DFT results

- C6CoCs2N6Na (P2_1/c): r2SCAN C_V at 50 K 102 J/(mol K), C_V at 100 K 170 J/(mol K), C_V at 200 K 253 J/(mol K), C_V at 298 K 294 J/(mol K), C_V at 600 K 341 J/(mol K), C_V at 1000 K 366 J/(mol K)
- B12Sc5Ta2 (Immm): r²SCAN, harmonic ω_upper/ω_lower of the lowest phonon gap (r2SCAN, 1 if none) 1.04, DFT-r2SCAN zero point energy 87.5 meV per atom, r²SCAN-calculated S_vib at 298 K 238 J/(mol K)
- WRu3 (P63/mmc): r2SCAN C_V at 50 K 23.2 J/(mol K), C_V at 100 K 62.0 J/(mol K), C_V at 200 K 87.6 J/(mol K), C_V at 298 K 94.0 J/(mol K), C_V at 600 K 98.4 J/(mol K), C_V at 1000 K 99.2 J/(mol K)
- BaIn6O12Sr2 (P-6): r2SCAN C_V at 50 K 80 J/(mol K), C_V at 100 K 202 J/(mol K), C_V at 200 K 361 J/(mol K), C_V at 298 K 435 J/(mol K), C_V at 600 K 498 J/(mol K), C_V at 1000 K 514 J/(mol K)
- Ag6MnBr12 (R-3): r²SCAN+U+rVV10 ΔE_hull 46 meV per atom, N(E_F) 0.64 per eV per atom, band value of the electronic specific heat coefficient 28.7 mJ/(mol K²), crystallographic density D_x 5.44 g cm⁻³
- CoCrGa2Rh4 (P4/mmm): r2SCAN ΔE_hull 10 meV per atom, cohesive energy of the solid 4.90 eV/atom, N(E_F) 0.39 per eV per atom, band value of the electronic specific heat coefficient 7.36 mJ/(mol K²), crystallographic density D_x 10.33 g cm⁻³
- AuBiOS (C2/m): r2SCAN ΔE_hull 29 meV per atom, cohesive energy of the solid 3.56 eV/atom, N(E_F) 0.008 per eV per atom, band value of the electronic specific heat coefficient 0.08 mJ/(mol K²), crystallographic density D_x 10.07 g cm⁻³, SOC-corrected formation energy -0.574 eV/atom
- CoNiIr2 (C2/m): r2SCAN ΔE_hull 38 meV per atom, cohesive energy of the solid 5.88 eV/atom, N(E_F) 0.98 per eV per atom, band value of the electronic specific heat coefficient 9.24 mJ/(mol K²), crystallographic density D_x 16.28 g cm⁻³, SOC-corrected formation energy 0.012 eV/atom
- type-II clathrate Si: r2SCAN S_vib at 50 K 0.7 J/(mol K), S_vib at 100 K 3.9 J/(mol K), S_vib at 200 K 11.9 J/(mol K), S_vib at 298 K 19.1 J/(mol K), S_vib at 600 K 34.6 J/(mol K), S_vib at 1000 K 46.8 J/(mol K) [measured: Si (cubic, Fd-3m): standard entropy 19 J/(mol K)]
- Ba8Hf7O24Ti (R-3m): a learned potential, harmonic, on a structure that the potential relaxed and DFT didn't MLIP ratio of the top to the bottom of the first phonon gap (1 if gapless) 1.17, vibrational zero-point energy calculated with a machine learning force field 53.9 meV per atom, harmonic lattice entropy at 298 K from ML force field phonons 992 J/(mol K)
- Ag5Mg6Pd (P2/m): r2SCAN ΔE_hull 1 meV per atom, cohesive energy of the solid 2.69 eV/atom, N(E_F) 0.29 per eV per atom, band value of the electronic specific heat coefficient 8.3 mJ/(mol K²), crystallographic density D_x 6.21 g cm⁻³
- Au6CuIn2 (P4_2/mnm): r2SCAN ΔE_hull 23 meV per atom, cohesive energy of the solid 3.36 eV/atom, N(E_F) 0.24 per eV per atom, band value of the electronic specific heat coefficient 5.04 mJ/(mol K²), crystallographic density D_x 15.44 g cm⁻³, SOC-corrected formation energy -0.121 eV/atom